Within r2SCAN, ZrPt2Au [I-4m2] is found to have an absorption of a small sphere in water (400 to 700 nm) of 6.7 μm²/μm³ and an absorption of a small sphere in water (700 to 1350 nm) of 3.4 μm²/μm³.
PrAuO3 [R-3c] (lattice parameters set to PrCuO3 values) was studied in HSE06, where its largest spin moment on one atom equals 1.888 μB.
rock-salt SrO(100) surface (terminated by SrO over SrO, from the bulk band edges) was studied in r2SCAN, where its surface ionization energy equals 3.94 eV.
Ca3La2Sb3O14 [C2/m] was studied in r2SCAN, where its elastic constant (C46) equals 9.2 GPa.
CoNi15 [P4/mmm] was studied in r2SCAN, where its shear modulus equals 109 GPa, its Young's modulus equals 280 GPa, its Poisson ratio equals 0.28, its density equals 9.24 g/cm³, its hydrostatic bulk modulus equals 217 GPa and its universal anisotropy index equals 0.76.
C50H56F4N4S2 [P-1] was studied in HSE06+D3(BJ), where its computed smallest direct gap equals 0.751 eV.
Sc5As4Te [Immm] was studied in the Boltzmann equation for a metal (on r2SCAN's electron-phonon coupling, with PBEsol's spin-orbit correction), where its mean free path of electrons at 300 K in r2SCAN, with any correction for spin-orbit coupling equals 15.7 nm, its phonon-limited resistivity at 300 K in r2SCAN, with any correction for spin-orbit coupling equals 20.94 μΩ cm, its resistivity at 300 K of a square wire 8 nm wide in r2SCAN, with any correction for spin-orbit coupling equals 34.9 μΩ cm, its Drude lifetime of the electrons at 300 K in r2SCAN, with any correction for spin-orbit coupling equals 24.7 fs, its ratio of the highest to the lowest resistivity by direction equals 1.77 and its phonon-limited resistivity at 300 K along the best direction equals 17.45 μΩ cm.
CsKGeSeS2 [C2/m] was studied in r2SCAN+rVV10, where its formation energy equals -1.11 eV/atom.
Within HSE06 with spin–orbit coupling, the In0.5Ga0.5As–In0.0625Ga0.9375As0.5625Sb0.4375 heterointerface, (001) orientation, at the in-plane lattice constant of InP is found to have an electron barrier from the first layer into the second of 0.362 eV, a hole barrier from the first layer into the second of -0.365 eV, a computed first layer's gap of 0.652 eV and a computed second layer's gap of 0.648 eV.
F replacing O (F_O) in BiNbO4 [P-1] (2i site at (0.46, 0.17, 0.86)) was studied in r2SCAN with HSE06 band edges (remark: further charges may be stable), where its unpaired electrons (charge +1) equals 0.00 and its unpaired electrons (charge 0) equals 1.
CsMn2SbBr2 [P-42m] was studied in r2SCAN+rVV10, where its density equals 4.52 g/cm³, its energy above competing phases equals 94 meV/atom, its cohesive energy equals 3.25 eV/atom and its states at Fermi level equals 0.02 per eV per atom.
MgHg [Pm-3m] (spin-orbit: if heavy) was studied in the Boltzmann equation for a metal (on r2SCAN's electron-phonon coupling, with PBEsol's spin-orbit correction), where its phonon-limited resistivity at 300 K equals 9.86 μΩ cm, its phonon-limited resistivity at 300 K along the best direction in r2SCAN, with any correction for spin-orbit coupling equals 9.86 μΩ cm, its ratio of the highest to the lowest resistivity by direction in r2SCAN, with any correction for spin-orbit coupling equals 1.00, its mean free path of electrons at 300 K in r2SCAN, with any correction for spin-orbit coupling equals 9.5 nm, its Drude lifetime of the electrons at 300 K in r2SCAN, with any correction for spin-orbit coupling equals 6.2 fs and its resistivity at 300 K of a square wire 8 nm wide in r2SCAN, with any correction for spin-orbit coupling equals 17.3 μΩ cm.